Q: What does PBEsol give for AgPtY2 (space group No. 225)?
A: The unit cell volume (Z = 4) is 344.2 Å³.

Task: estimate the r²SCAN result for Ag2InY3 (space group No. 123).
Answer: unit cell volume (6 atoms) 148.6 Å³ and volume per atom 24.77 Å³

Task: estimate the r2SCAN+U result for Cu2IrNa3O6 (space group No. 12).
Answer: unit-cell volume 261.1 Å³ and number of formula units Z 2

Task: estimate the r²SCAN result for GeLa4Pd12 (space group No. 229).
Answer: unit cell volume (34 atoms) 637.5 Å³ and volume per atom 18.75 Å³

Task: estimate the r²SCAN result for FMg3N3Ti (space group No. 160).
Answer: cell volume (hexagonal axes) 237.8 Å³ and number of atoms in the cell 24

Q: What does BEEF-vdW give for CsCuSe (space group No. 194)?
A: The conventional cell volume is 182.0 Å³, the number of formula units Z is 2 and the volume per atom is 30.34 Å³.

Task: estimate the PBEsol result for GaInPSb (space group No. 156).
Answer: unit cell volume 107.6 Å³ and number of formula units Z 1

Q: What does HSE06 give for BaSb2O6 (space group P-31m)?
A: The volume of the conventional unit cell is 141.8 Å³ and the number of atoms in the cell is 9.

Q: What does LDA give for calcium fluoride (space group No. 136)?
A: The cell volume V is 89.93 Å³ and the number of formula units Z is 2.

Q: What does AM05 give for Mg2S3SeSn2 (space group No. 25)?
A: The cell volume V is 229.7 Å³ and the number of formula units Z is 1.

Task: estimate the PBEsol result for Fe4MgTi (space group No. 216) (remark: doubtful).
Answer: conventional cell volume 297.4 Å³ and number of formula units Z 4

Q: What does r²SCAN give for Sr2BeSi2O7 (space group P-421m)?
A: The cell volume is 300.2 Å³, the number of formula units Z is 2 and the volume per atom is 12.51 Å³.

Task: estimate the r2SCAN+D3(BJ) result for Al9N2Tl3 (space group No. 164).
Answer: unit cell volume (14 atoms) 250.7 Å³ and volume per atom 17.91 Å³

Task: estimate the LDA result for lead titanate (space group No. 38).
Answer: conventional cell volume (10 atoms) 119.8 Å³ and volume per atom 11.98 Å³

Q: What does r2SCAN+rVV10 give for Bi2S (space group No. 164)?
A: The conventional cell volume (18 atoms) is 542.0 Å³.

Task: estimate the LDA result for Hf8Si (space group I4/mmm).
Answer: unit-cell volume (Z = 2) 352.6 Å³

Q: What does r²SCAN give for Hf15O32Si (space group No. 121)?
A: The unit cell volume (96 atoms) is 1068 Å³.

Q: What does SevenNet-l3i5 (machine-learned potential) give for HfGeSiO6 (space group P2)?
A: The cell volume V is 165.0 Å³ and the number of atoms in the cell is 9.

Q: What does PET-MAD-S 1.6 (machine-learned potential) give for ordered Mg0.5Zn0.5O (space group No. 187)?
A: The volume of the conventional unit cell is 44.56 Å³ and the number of atoms in the cell is 4.

Q: What does LDA give for Pb3Se5Sn2 (space group No. 12)?
A: The conventional cell volume is 529.5 Å³ and the number of formula units Z is 2.

Q: What does r2SCAN+rVV10 give for CuAu2GeP2 (space group P21/c)?
A: The conventional cell volume is 865.4 Å³ and the number of formula units Z is 8.

Task: estimate the r²SCAN result for B4Pa (space group No. 127).
Answer: unit cell volume 201.8 Å³ and number of formula units Z 4

Q: What does PET-OMat-S (machine-learned potential) give for MoNi2Ti3 (space group No. 123)?
A: The unit cell volume is 86.22 Å³ and the number of atoms in the cell is 6.

Task: estimate the HSE06 result for tricopper silicide (space group No. 225).
Answer: conventional cell volume 192.9 Å³ and number of formula units Z 4